Simulation summary

Formula  Symmetry  System  Method  Remark  Result  observed
ordered LaCuAl0.5In0.5Ga2  Pmm2  with the lattice vectors of La2Au2AlInGa4  r²SCAN+rVV10+SOC  -  density of electronic states g(E) within roughly 0.2 eV on either side of the Fermi level 0.285 states/eV per atom  -
Cs2CaNb2O7  I4/mmm  -  DFT (r2SCAN)  -  formation energy from the elements -2.80 eV per atom  -
fluorite-type CoSi2  Fm-3m  (001)-plane biaxial strain: +2%  DFT (r2SCAN)  -  basal-plane ρ_e-ph at 300 K 9.566 μΩ·cm; c-axis ρ_e-ph at 300 K 10.40 μΩ·cm; λ 0.411; conduction-electron mean free path at 300 K 10.23 nm  unstrained CoSi2 (fluorite, Fm-3m): resistivity 15 μΩ cm (298 K, approximate)
MnSbSe2I  C2/m  -  hybrid DFT (HSE06)  -  high-frequency dielectric constant 9.20; refractive index n 3.03; Δn 0.562; sub-bandgap reflectance 0.254; high-frequency polarizability α_∞ 23.6 Å³ per formula unit  -
AuIrTe4  P2/m  -  hybrid DFT (HSE06)  -  theoretical band gap including spin-orbit coupling 0.00 eV  -
Ti2AuZn  P4/mmm  -  DFT (r2SCAN)  -  magnetic moment per atom 0.00 μ_B/atom  -
Sr2GaSbAs  P2_1/m  -  r²SCAN+rVV10  -  theoretical band gap including spin-orbit coupling 0.00 eV  -
MgBi2F8  C2/m  -  rVV10  -  theoretical band-gap energy 4.54 eV  -
HfNiRhIr  Pmmm  -  DFT (r2SCAN)  -  5d orbital population per Ir atom (occupied states) 8.0; band center ε_5d − E_F of occupied Ir states -2.94 eV  -
Mg2Cr2O7  C2/m  (110) face, thickness t = 4.9 Å  r²SCAN+rVV10  -  magnetic moment per atom 0.18 μ_B/atom  -
CuCrSnSe4  Imma  -  DFT (r2SCAN)  -  3d orbital population per Cu atom (occupied states) 9.7; normalized first moment of the occupied Cu 3d projected density of states about the VBM -1.82 eV; 3d orbital population per Cr atom (occupied states) 4.7; normalized first moment of the occupied Cr 3d projected density of states about the VBM -2.37 eV; 5s orbital population per Sn atom (occupied states) 1.3; normalized first moment of the occupied Sn 5s projected density of states about the VBM -7.93 eV  -
Sc2Rh  I4/mcm  -  DFT (r2SCAN)  -  spontaneous magnetization 0.057 T; P(E_F) 15 %  -
C16H15  P-1  -  r²SCAN+rVV10  -  E above hull 110 meV atom⁻¹; cohesive energy (E_coh) 5.15 eV per atom; D_calc 1.29 g/cm3  -
KRuHCl6  P-1  -  r²SCAN+rVV10  -  spacing between the uppermost valence band and the next one of like spin 0.39 eV  -
In3GaAs4  P-4m2  -  DFT-PBEsol  -  wavenumber of the lowest-lying optical phonon at the Brillouin zone centre (negative if imaginary) 45.02 1/cm  -
Y5Zn2Sb  I4/mcm  121Sb nuclear gamma resonance (NGR) spectrum  DFT (r2SCAN)  -  isomeric shift of Sb referred to InSb 1.73 mm/s; Sb Mössbauer quadrupole coupling constant e²qQ 2.75 mm/s; zz component of the Sb electric-field-gradient tensor in its principal axis system -6.28 ×10²¹ V/m²; asymmetry parameter η of the Sb EFG tensor 0.00  -
MgCoO2  P21/m  -  r²SCAN+U  -  elastic shear modulus 104 GPa; Young's modulus 261 GPa  -
Cd2Ga3CrO8  R-3m  -  r²SCAN+U shifted to the HSE06 gap  -  direct absorption onset at α = 1 μm⁻¹ 4.01 eV; theoretical E_onset − E_g 0.74 eV; direct absorption onset at α = 10 μm⁻¹ 4.70 eV; absorption coefficient at 589 nm from direct transitions 0.00 per μm; ideal PCE at 0.5 μm absorber thickness (direct transitions only) 0.1 %  -
HgGa4Sb4Te  R3m  at 300 K  r²SCAN+rVV10  -  intragranular κ_lat along the a axis (grain size 100 nm) 3.3 W/m·K; phonon thermal conductivity in the b direction inside one 100 nm grain 3.3 W/m·K; c-axis lattice thermal conductivity of a single 100 nm grain 0.75 W/m·K  -
SrZnFe(PO4)2  P-1  -  hybrid DFT (HSE06)  -  theoretical band-gap energy 3.79 eV  -
PtCu2Ga  P4/mmm  -  DFT (r2SCAN)  doubtful: differences from other cells or methods may come from unequal k-meshes, smearings or other settings; without LO-TO splitting  highest optical phonon frequency at Γ 222 1/cm  -
Ba6AsTe2I3  C2/m  -  r²SCAN+rVV10  -  DOS at E_F 0.39 per eV per atom  -
NaN3(01-12) (R-3m) covered by SrTiO3(100) (Pm-3m)  -  -  r²SCAN+rVV10  -  work of separation 0.78 J m-2; shortest interfacial contact distance 2.31 Å; interface dipole barrier 1.23 eV  -
MgLa2O4  Cmce  -  hybrid DFT (HSE06)  -  volume per atom 13.7 Å³/atom  -
SrFe(PO4)F2  P2_1/c  (001) face, terminated by O over O (out of SrPO), F, SrP (out of SrPO) and O2F  r²SCAN+U  -  offset of occupied surface levels above the VB edge 0.37 eV; offset of the empty surface band minimum below the bulk CBM 0.15 eV; isotropic surface stress f (tensile positive) 1.7 N/m  -
Ca0.257Ba0.743F2  Fm-3m  randomly substituted solid solution  DFT (r2SCAN)  -  formation energy from the elements -4.16 eV per atom  -
MgMo2O4  Cm  -  r²SCAN+U  -  B_0 138 GPa  -
HfO2(110) (Pca2_1) covered by TmAu(110) (Pm-3m)  -  -  r²SCAN+rVV10  this method failed a lab check: work of separation  work of separation 2.90 J m-2  -
LiCa5Hg5Sn  Imm2  on the lattice of LiCa5Zn5Sn  DFT-PBEsol  -  density of electronic states g(E) within roughly 0.4 eV on either side of the Fermi level 0.470 states/eV per atom  -
GaAl2N3  Immm  -1.6% strain applied along the [010] axis  DFT-PBEsol  without LO-TO splitting  highest optical phonon frequency at Γ 663 1/cm  -
Ca4Pt3  R-3m  -  DFT (r2SCAN)  -  unscreened Drude plasma energy 2.98 eV; minimum unscreened plasma energy over polarizations 2.87 eV; energy of the lowest plasmon mode 10.33 eV; LSPR quality factor −ε′/ε″ (λ = 633 nm) 0.01; solar absorptivity of the opaque material 44 %; T_lum (film thickness 10 nm) 26 %  -
Mn6NiPdN2  P4/mmm  -  DFT (r2SCAN)  -  optical absorption per unit volume of a small spherical particle in water between 400 and 700 nm 15 μm²/μm³; optical absorption per unit volume of a small spherical particle in water between 700 and 1350 nm 5.9 μm²/μm³  -